Calculated properties

At the r2SCAN+rVV10 level, orthorhombic BaIn4Te7 (space group #31) shows a magnetic moment of 0.00 μB per formula unit.
According to r²SCAN, KAgPtF6 (space group P312) has a total magnetic moment of 0.00 μB per formula unit.
At the PBE level, monoclinic europium oxysulfate (space group #15) shows a total spin moment of 12.00 μB/formula unit.
At the r2SCAN+U level, monoclinic Ba3MgNp2O9 (space group #5) shows a magnetic moment of 0.00 μB/formula unit.